Simulation summary

According to r2SCAN, BaLa2(Te3O8)(TeO3)2 (No. 15) (at 300 K) has a third-order force as a percentage of the second-order force for classical thermal displacements of 16, a 4ph percentage of the scattering rate of heat-carrying modes of 19 and an off-diagonal contribution to lattice thermal conductivity in percent of 44.

According to r2SCAN+rVV10, TiTaSe4 (No. 12) has a titanium electric field gradient (V_zz) of -3.14 ×10²¹ V/m², an EFG asymmetry (Ti) of 0.20, a modulus of the titanium nuclear quadrupole coupling e²Qq/h of 18.8 MHz, a highest ν_NQR(Ti) of 4.00 MHz, a tantalum electric field gradient (V_zz) of -15.4 ×10²¹ V/m² and an EFG asymmetry (Ta) of 0.26.